F-43m InP(100) on F-43m ZnSe(100), fit 2 / r²SCAN+rVV10 with HSE06 band edges / valence offset (film less substrate) 0.10 eV
tetragonal AgTaF$_6$(102) with a trigonal SiO$_2$(01$\bar{1}$1) overlayer / r²SCAN+rVV10 with HSE06 band edges / valence offset (film less substrate) -1.78 eV / conduction offset (film less substrate) 0.882 eV
cubic Cu$_3$NbS$_4$(110) with a cubic ZnSe(110) overlayer / r²SCAN+rVV10 with HSE06 band edges / valence offset (film less substrate) -0.203 eV / conduction offset (film less substrate) -0.439 eV
tetragonal CdSnAs$_2$(101) with a chalcopyrite AgAlTe$_2$(101) overlayer, lattice match 2 / hybrid DFT (HSE06) (remark: this method missed its lab check) / valence offset (film less substrate) -0.64 eV / conduction offset (film less substrate) 1.14 eV